At the GGA-PBEsol level, delafossite AgAlO2 (space group R-3m, no. 166) shows a frequency of the lowest Γ-point optical mode (negative values denote imaginary frequencies) of 99.67 1/cm, a mean high-frequency relative permittivity of 6.020, a zero-frequency electronic refractive index (directional average) of 2.454 and a ne − no of -0.170.

At the r²SCAN level, RbCaF3 (space group Pm-3m) shows a shortest Ca–F bond length of 2.22 Å and a shortest Rb–F bond length of 3.15 Å.

According to r²SCAN+rVV10, C5H5AuClOP (space group Fdd2, no. 43) has a 5d orbital population per Au atom (occupied states) of 9.6, a DOS-weighted average of E − E_VBM over occupied Au 5d states of -2.67 eV, a 1s orbital population per H atom (occupied states) of 0.6, a DOS-weighted average of E − E_VBM over occupied H 1s states of -5.98 eV, a 2p orbital population per C atom (occupied states) of 2.9 and a DOS-weighted average of E − E_VBM over occupied C 2p states of -4.79 eV.

At the r²SCAN + spin-orbit coupling level, As8Te9 (space group R-3m, no. 166) (remark: The undoped crystal's own electrons and holes change the coefficient by 10 μV/K or more up to 10¹⁹ per cm³ at 300 K, up to 10²⁰ at 600 K and up to 10²⁰ at 900 K, and the second set's often at heavier doping and lower temperature too. Those values, of which some even have their sign reversed, hang on the overlap, and on giving electrons and holes the same relaxation time. r2SCAN can close a real gap. HSE06 gives these bands no gap) shows a Seebeck coefficient α at 300 K without doping of -24 uV/K.